Simulation summary

At the r²SCAN+rVV10 level, KHf3N4 (No. 166) shows a cell volume V (hexagonal axes, Z = 6) of 631.2 Å³. According to DFT (PBE), TaMo3 (P4/mmm) has a cell volume V of 65.30 Å³ and a number of formula units Z of 1. According to MS2, LiRuGa2 (No. 225) has a cell volume V (16 atoms) of 215.3 Å³. At the PET-OMAD-S (machine-learned potential) level, MgLa2Rh3Ga4 (No. 115) shows a cell volume V (10 atoms) of 189.9 Å³. According to DFT (PBEsol), HfTaC2 (No. 123) has a cell volume V of 46.05 Å³ and a number of formula units Z of 1. At the DFT (PBEsol) level, CrTi4NbN6 (P-3m1) shows a cell volume V of 112.4 Å³ and a number of atoms in the cell of 12. According to DFT (PBE), Na2GeTeO6 (P-31c) has a cell volume V of 252.0 Å³ and a number of formula units Z of 2. According to r²SCAN+rVV10, CdAl5 (No. 191) has a cell volume V of 113.2 Å³, a number of atoms in the cell of 6 and a volume per atom of 18.86 Å³. At the r²SCAN+rVV10 level, Ti3Mn (Immm) shows a cell volume V of 120.2 Å³, a number of formula units Z of 2 and a volume per atom of 15.02 Å³. According to DFT (PBEsol), SrLaAu2P2 (P-3m1) has a cell volume V (6 atoms) of 132.8 Å³. According to r²SCAN+rVV10, NaCuAl2Te4 (No. 11) has a cell volume V (16 atoms) of 479.7 Å³. According to DFT (r2SCAN), Mo2AlC (No. 187) has a cell volume V (Z = 1) of 52.40 Å³ and a volume per atom of 13.10 Å³. According to DFT (r2SCAN), Y5Ge2O12 (C2/m) has a cell volume V (38 atoms) of 482.2 Å³ and a volume per atom of 12.69 Å³. According to r²SCANh, La2AlN3 (No. 15) has a cell volume V of 732.5 Å³ and a number of atoms in the cell of 48. According to optB86b-vdW, CuAu7(SeO3)8 (No. 2) has a cell volume V (40 atoms) of 623.2 Å³. According to PET-MAD-S 1.6 (machine-learned potential), BaSiN2 (No. 122) has a cell volume V of 229.6 Å³ and a number of atoms in the cell of 16. According to r²SCAN+rVV10, TaMn4Os (No. 216) has a cell volume V of 289.2 Å³ and a number of formula units Z of 4. At the r²SCAN+U+rVV10 level, Ba17Ti14O44(O2) (Immm) shows a cell volume V of 2118 Å³ and a number of atoms in the cell of 154. According to DFT (r2SCAN), DyNiGa2 (No. 63) has a cell volume V of 271.4 Å³, a number of atoms in the cell of 16 and a volume per atom of 16.96 Å³. At the DFT (r2SCAN) level, TbIr2B2 (No. 70) shows a cell volume V (40 atoms) of 585.5 Å³. At the DFT (r2SCAN) level, CsTaTe3 (No. 194) shows a cell volume V of 373.8 Å³ and a number of formula units Z of 2. At the DFT (r2SCAN) level, FeCoNi2Be6 (No. 123) shows a cell volume V (10 atoms) of 86.40 Å³. According to hybrid DFT (HSE06), NiRhAl2 (No. 119) has a cell volume V of 102.2 Å³ and a number of formula units Z of 2. At the MACE-MPA-0+D3(BJ) (machine-learned potential) level, AlB5P6 (No. 189) (remark: doubtful: it relaxed to a cell whose proportions differ from the given one's by over 8%) shows a cell volume V (Z = 1) of 205.1 Å³. According to PET-OMAD-S (machine-learned potential), YTlTe2 (No. 166) has a cell volume V (hexagonal axes, Z = 3) of 394.7 Å³. At the rev-vdW-DF2 level, K2HfI6 (No. 147) shows a cell volume V of 369.7 Å³ and a number of atoms in the cell of 9. According to DFT (r2SCAN), Sc2TeS2 (No. 70) has a cell volume V (Z = 16) of 1956 Å³. At the MS-PBEl level, Ta3W6NbMo2 (No. 71) shows a cell volume V of 390.1 Å³ and a number of atoms in the cell of 24. At the MACE-MPA-0 (machine-learned potential) level, YFeGa (No. 129) shows a cell volume V of 114.7 Å³ and a number of atoms in the cell of 6. At the r²SCAN+SOC level, Lu3Si7 (No. 65) shows a cell volume V (Z = 2) of 348.8 Å³. According to DFT (r2SCAN), CaLaO2 (No. 129) has a cell volume V (Z = 20) of 1251 Å³. At the DFT (PBEsol) level, CsRb2PF6 (No. 146) shows a cell volume V (hexagonal axes) of 612.1 Å³, a number of atoms in the cell of 30 and a volume per atom of 20.40 Å³.